At the r2SCAN meta-GGA level, Bi2B8O15 [P21] shows an electron effective mass at 3° from the a axis of 0.98 m_0, an effective electron mass in the b direction of 3.0 m_0 and an electron effective mass m_e* at 3° from the (001) normal of 5.9 m_0.
At the r2SCAN+rVV10 level, Ag2CeCs2S4 [C2/m, no. 12] shows a 5p-projected electron count per Cs site in the occupied bands of 6.0, a normalized first moment of the occupied Cs 5p projected density of states about the VBM of -8.48 eV, a 4d-projected electron count per Ag site in the occupied bands of 9.8, a normalized first moment of the occupied Ag 4d projected density of states about the VBM of -3.61 eV, a 5d-projected electron count per Ce site in the occupied bands of 2.1 and a 4f-projected electron count per Ce site in the occupied bands of 1.0.